Compound & Space group & Theory & ε″ (interband, 0.5 eV) & ε″ (interband, 0.75 eV) & ε″ (interband, 1 eV) & ε″ (interband, 1.25 eV) & ε″ (interband, 1.5 eV) & ε″ (interband, 2 eV) \\
\hline
silver tin telluride AgSn₂Te₄ & #166 & r2SCAN+rVV10 & 51 & 27 & 16 & 15 & 17 & 13 \\